Simulation summary

Within DFT-r2SCAN, Sc<sub>8</sub>GeAs<sub>5</sub> (I-4, #82) is found to have a net magnetization of 0.34 μ_B/atom.
Cu<sub>3</sub>(OH)<sub>2</sub>F<sub>4</sub> (P2<sub>1</sub>/c, #14) was studied in DFT-r2SCAN, where its hydrostatic pressure coefficient of the energy gap equals -39.6 meV/GPa, its calculated ∂E<sub>g</sub>/∂(ln V) equals 2.44 eV, its calculated a<sub>V</sub> (lowest direct gap) equals 2.44 eV, its slope of ln(magnetic moment) vs. ln(volume) equals 0.02 and its bulk modulus equals 61.7 GPa.
a (0001)-oriented Ba<sub>2</sub>Sr<sub>3</sub>InAl<sub>5</sub> surface (P-6m2, #187) (top layer half a plane of SrIn, then Ba) was studied in DFT-r2SCAN, where its isotropic surface stress f (tensile positive) equals 0.6 N/m.
Within SCAN+rVV10, KNaLiVTe<sub>4</sub> (I-4, #82) is found to have a volume per atom of 33.4 Å3/atom.
Ni<sub>3</sub>Sn<sub>4</sub> (C2/m, #12) was studied in r2SCAN, harmonic, where its highest phonon frequency calculated with r2SCAN equals 245 cm^-1, its lowest r2SCAN phonon frequency at zone-boundary points q = G/2 (negative if imaginary) equals 58 cm^-1, its ratio of the frequencies just above and just below the lowest phonon gap in r2SCAN (1 for a gapless spectrum) equals 1.07 and its volumetric lattice heat capacity C<sub>V</sub>/V at 298 K from r2SCAN harmonic phonons equals 2.235 MJ/(m³·K).
Pm-3m FeCo(110)/P4<sub>2</sub>/mnm tin dioxide (100) was studied in r2SCAN+rVV10 with HSE06 band edges (remark: this method failed a lab check: a barrier's change between two metals on one substrate), where its n-type Schottky barrier height equals -0.346 eV and its p-type Schottky barrier height equals 3.20 eV.
Within DFT-HSE06, Rb2PtC2 (P-3m1) is found to have a calculated E<sub>g</sub> of 1.84 eV.
Within DFT-r2SCAN, TaVMn2Ir2Al2 (P-4m2) is found to have an orbital-resolved DOS at E<sub>F</sub> for Ta 5d (eV⁻¹ per Ta atom) of 0.029, an orbital-resolved DOS at E<sub>F</sub> for V 3d (eV⁻¹ per V atom) of 0.092, an orbital-resolved DOS at E<sub>F</sub> for Mn 3d (eV⁻¹ per Mn atom) of 0.074, an orbital-resolved DOS at E<sub>F</sub> for Ir 5d (eV⁻¹ per Ir atom) of 0.023 and an orbital-resolved DOS at E<sub>F</sub> for Al 3p (eV⁻¹ per Al atom) of 0.003.
C<sub>10</sub>H<sub>7</sub>N<sub>3</sub>S<sub>2</sub> (P2<sub>1</sub>/m, #11) was studied in r2SCAN+rVV10, where its m*<sub>DOS</sub> (electrons) equals 3.2 m_e, its 300 K effective density of conduction-band states N<sub>C</sub> equals 1.4e+20 cm^-3, its splitting between the lowest and second-lowest conduction bands equals 0.01 eV, its hole eff. mass equals 9.7 m_e, its m*<sub>DOS</sub>,h equals 7.5 m_e and its effective density of states for holes at T = 300 K equals 5.1e+20 cm^-3.
Within DFT-HSE06, NaCaBiO4 (P4122) is found to have a calculated minimum direct energy gap of 3.07 eV, a calculated band-gap energy (incl. SOC) of 3.05 eV, a ρ of 5.16 g/cm^3 and a formation energy ΔE<sub>cp</sub> relative to the most competing phases of 3 meV/atom.
CrPt<sub>12</sub>Al<sub>3</sub> (P4/mmm, #123) was studied in DFT-r2SCAN, where its maximum integrated spin magnetization within an atomic sphere equals 3.12 μB.
Within DFT-r2SCAN, Ag<sub>8</sub>Au<sub>4</sub>Ge (Pm, #6) is found to have a ΔH<sub>f</sub> of 0.01 eV/atom.
Within r2SCAN+rVV10, InGeS3 (C2/m) (at 300 K) is found to have a v<sub>median</sub> of heat carriers along the axis of smallest κ of 1.5 km s⁻¹ and a τ<sub>median</sub> of heat carriers along the axis of smallest κ of 30 ps.
Within r2SCAN with the coupling to phonons, NiZnAl<sub>4</sub> (I4<sub>1</sub>/amd, #141) is found to have a r2SCAN electronic specific heat coefficient γ, including any spin-orbit correction of 5.67 mJ/(mol K²).
ordered In<sub>0.125</sub>Al<sub>0.875</sub>N (Cm, #8) (at 300 K) was studied in DFT-r2SCAN, where its cubic anharmonic force as a percentage of the harmonic force at classical thermal displacements equals 12 and its four-phonon share of heat-carrying phonon scattering in per cent equals 2.
BaMo6S8 (R-3) was studied in DFT-r2SCAN, where its magnitude of the Mo quadrupole coupling constant equals 1.31 MHz and its max. NQR freq. (Mo) equals 0.382 MHz.
Within r2SCAN+U, K<sub>4</sub>CuZn<sub>3</sub>F<sub>12</sub> (I4/mmm, #139) is found to have a saturation magnetization of 0.044 T.
Rb<sub>3</sub>NpF<sub>6</sub> (P2<sub>1</sub>/c, #14) was studied in r2SCAN+U, where its energy above hull (E<sub>hull</sub>) equals 49 meV/atom and its ρ equals 4.56 g/cm^3.
Within PBEsol+DMFT at 600 K with a fixed double counting, paramagnetic, Fe<sub>6</sub>NiRh<sub>4</sub>Ga (P2/m, #10) (double counting: fixed, bands: pbesol, kelvin: 600) is found to have a gap in the paramagnetic DMFT spectral function of 0.0 eV, a largest screened local moment along one axis from paramagnetic DMFT of 2.75 μB and a largest equal-time local moment ⟨m_z²⟩^(1/2) from dynamical mean-field theory (DMFT) of 2.93 μB.
Within DFT-r2SCAN, ScFe<sub>2</sub>Al<sub>10</sub> (Cmcm, #63) is found to have a Fe–Al nearest-neighbor distance of 2.46 Å, a shortest Al–Al distance of 2.53 Å and a Sc–Al nearest-neighbor distance of 3.00 Å.
Within r2SCAN+rVV10, LaTiSbS<sub>6</sub> (P2<sub>1</sub>/m, #11) is found to have a ρ of 3.86 g/cm^3, a formation energy ΔE<sub>cp</sub> relative to the most competing phases of 127 meV/atom and an atomisation energy per atom of 4.58 eV/atom.
InAlSe2 (Cm) was studied in r2SCAN+rVV10, where its ΔE(VB1–VB2) equals 1.39 eV.
SrVH<sub>2</sub>O (I4/mcm, #140) was studied in DFT-r2SCAN, where its Néel temperature equals 622 K, its mean-field transition temperature T<sub>MF</sub> equals 880 K, its Curie–Weiss temperature equals -822 K, its magnon bandwidth equals 164 meV, its fastest spin-wave speed equals 72 km s⁻¹ and its minimum magnon velocity v<sub>min</sub> equals 44 km s⁻¹.
Within r2SCAN+rVV10, NaPaSe2S (Cmcm) is found to have a CBM effective mass of 9.40 m_e.